Computed values

With r2SCAN+U, we obtain for CsBaUCl6 (P-31c) an energy above hull of 63 meV/atom and a density of 3.21 g/cm³.
Calculations on Zn2Pb2SeSTe2 (Pm, no. 6) (keeping the Pb2Sn2SeSTe2 lattice) with hybrid DFT (HSE06) (remark: doubtful: a control may not isolate what it is meant to, or may not be quite as described; without LO-TO splitting) yield a highest zone-center phonon of 314 cm-1.
With r2SCAN+rVV10, we obtain for SnGaTlSe3 (Cmcm, no. 63) a states at Fermi level with spin-orbit coupling of 0.009 per eV per atom.
With r2SCAN+U, we obtain for CoMgAg2F6 (P21/c, no. 14) a volume of 12.2 Å³/atom.
With DFT (r2SCAN), we obtain for half-Heusler SnPdTi (remark: without LO-TO splitting) a highest zone-center phonon of 218 cm-1.
With DFT (r2SCAN), we obtain for Ir2ScY2 (C2/m, no. 12) a states at Fermi level with spin-orbit coupling of 0.52 per eV per atom and a cohesive energy with spin-orbit coupling of 5.83 eV/atom.
Calculations on recoil-free γ-ray resonance absorption by ruthenium-99 in RuTiBiO6 (P312, no. 149) with DFT (r2SCAN) yield an isomer shift against Ru metal (Ru) of 0.02 mm/s, a quadrupole coupling (Ru) of 0.07 mm/s, a field gradient Vzz (Ru) of 0.92 ×10²¹ V/m² and a field gradient's asymmetry (Ru) of 0.11.
With DFT (r2SCAN), we obtain for NdP5O14 (P21/c, no. 14) a nearest neighbours (P–O) of 1.46 Å and a nearest neighbours (Nd–O) of 2.40 Å.
Calculations on the cubic YB12(111)/antifluorite Na2Te(111) interface with r2SCAN+rVV10 with HSE06 band edges (remark: this method failed a lab check: a barrier's change between two metals on one substrate) yield an electron barrier of 2.02 eV and a hole barrier of 0.698 eV.
With HSE06 + spin-orbit coupling, we obtain for electrons in KMgP3O9 (P-6c2) a Seebeck coefficient at 300 K (doping 1e+18 per cm³) of -410 μV/K, a Seebeck coefficient at 300 K (doping 1e+19 per cm³) of -218 μV/K and a Seebeck coefficient at 300 K (doping 1e+20 per cm³) of -69 μV/K.
With DFT (r2SCAN), we obtain for Ba7H12Cl2 (P-6, no. 174) a shear modulus of 20.4 GPa, a Young's modulus of 50.7 GPa, a Poisson ratio of 0.24, a density of 4.17 g/cm³, a hydrostatic bulk modulus of 32.8 GPa and a universal anisotropy index of 0.01.
Calculations on Hf6NiSn2 (P-62m) with DFT (r2SCAN) yield a mean Bader charge (Hf) of 0.93 e, a mean Bader charge (Ni) of -2.17 e and a mean Bader charge (Sn) of -1.69 e.
Calculations on CrRb2CsH6 (Fm-3m, no. 225) with DFT (r2SCAN) yield an energy above hull of 35 meV/atom, a cohesive energy of 2.22 eV/atom and a density of 3.24 g/cm³.
With r2SCAN+U+rVV10, we obtain for Mn5AgBr12 (C2/m, no. 12) an energy above hull of 11 meV/atom and a density of 4.60 g/cm³.
With DFT (r2SCAN), we obtain for Ga2NbTi3N2 (P3m1, no. 156) a mean Bader charge (Ti) of 1.46 e, a mean Bader charge (Nb) of 1.10 e, a mean Bader charge (Ga) of -0.90 e and a mean Bader charge (N) of -1.85 e.
With DFT (r2SCAN), we obtain for OsZrP (P-62m, no. 189) a plasma frequency of 2.98 eV, a rms Fermi velocity of 2.64 ×10⁵ m/s, a resistivity times mean free path of 16.6 ×10⁻¹⁶ Ω m², a lowest plasma frequency of 1.94 eV, a highest plasma frequency of 4.38 eV and a resistivity times mean free path along best axis of 8.21 ×10⁻¹⁶ Ω m².
Calculations on Ba5Si3 (P4/ncc, no. 130) with DFT (r2SCAN) yield a resistivity times mean free path along worst axis of 242 ×10⁻¹⁶ Ω m² and a spin polarisation of current of 33 %.
Calculations on Ti3Mo2Al (P4/mmm) with DFT (r2SCAN) yield a shear modulus of 37.6 GPa, a Young's modulus of 104 GPa, a Poisson ratio of 0.39, a density of 6.27 g/cm³, a hydrostatic bulk modulus of 151 GPa and a universal anisotropy index of 1.9.
With r2SCAN+U, we obtain for NpCdSr2O6 (P21/c, no. 14) an energy above hull of 0.0 meV/atom and a density of 6.95 g/cm³.
With DFT (r2SCAN), we obtain for a RbF·H2O(100) slab (Pnma, no. 62) (Rb-terminated, with F beneath, from the bulk band edges) a surface ionization energy of 5.73 eV.
Calculations on MnMgLa2O6 (C2/m, no. 12) with hybrid DFT (HSE06) yield a theoretical least direct gap of 4.24 eV.
With DFT (r2SCAN), we obtain for TaGaBi2O7 (Imma, no. 74) a shear modulus of 74.9 GPa, a Young's modulus of 198 GPa, a Poisson ratio of 0.32, a density of 9.16 g/cm³, a hydrostatic bulk modulus of 182 GPa and a universal anisotropy index of 0.10.
With DFT (r2SCAN), we obtain for Pt2Ir (I4/mmm, no. 139) an electrons per atom (filled shells, Ir 5d) of 7.9, a band centre from the Fermi level (filled shells, Ir 5d) of -3.52 eV, an electrons per atom (filled shells, Pt 5d) of 8.9 and a band centre from the Fermi level (filled shells, Pt 5d) of -3.86 eV.
With r2SCAN with HSE06 band edges, we obtain for a H_i center in cubic perovskite SrSiO3 (defect formation energy minimized over growth conditions) (remark: further charges may be stable) a formation energy with Fermi level at valence band top (charge +1) of -0.46 eV and a formation energy with Fermi level at valence band top (charge -1) of 7.94 eV.
Calculations on SrCo2B2 (I4/mmm) with DFT (r2SCAN) yield an interband ε2 (0.5 eV) of 28, an interband ε2 (0.75 eV) of 21, an interband ε2 (1 eV) of 18, an interband ε2 (1.25 eV) of 14, an interband ε2 (1.5 eV) of 11 and an interband ε2 (2 eV) of 14.
With r2SCAN+rVV10, we obtain for tetragonal CdSnAs2(110) on top of cubic CdS(110) a work of separation of 1.16 J/m², a shortest distance across of 2.53 Å and an interface dipole of -0.26 eV.
With DFT (r2SCAN), we obtain for a nearest-neighbor S_O–O_i pair in monoclinic HfO2 (remark: S_O–O_i(+2) has rearranged away from the named sites) a metastable transition level above valence band (+3/+2) of 0.16 eV and a metastable transition level above valence band (+2/+1) of 2.64 eV.
Calculations on a GaZn3Ca(100) slab (I4mm, no. 107) (film 6.3 angstroms in thickness) with HISS (remark: doubtful: it includes the strain energy of another functional's geometry) yield a surface energy of 1.01 J/m2.
Calculations on ScSbFe2O6 (R3) (on the lattice of ScSbNi2O6) with PET-OMat-S (machine-learned potential) yield a lowest optical phonon at the zone centre (negative if imaginary) of 146.2 cm⁻¹.
With DFT (r2SCAN), we obtain for LaCF (C2/m, no. 12) an interband ε2 (0.5 eV) of 7.1, an interband ε2 (0.75 eV) of 3.1, an interband ε2 (1 eV) of 1.6, an interband ε2 (1.25 eV) of 1.1, an interband ε2 (1.5 eV) of 1.2 and an interband ε2 (2 eV) of 2.3.
With DFT (r2SCAN), we obtain for Nb6MnAl2 (P-62m) a magnetisation of 0.039 T and a spin polarisation at Fermi level of -8 %.
Calculations on Zn2Pd2MgBa (P-3m1, no. 164) with DFT (r2SCAN) yield a unscreened plasma energy of free electrons of 4.95 eV, a least unscreened plasma energy over polarisations of 3.34 eV, a lowest plasmon of 6.48 eV, a plasmonic quality −ε1/ε2 at 633 nm of 0.85, a sunlight absorbed by an opaque piece of 32 % and a daylight through a 10 nm film of 39 %.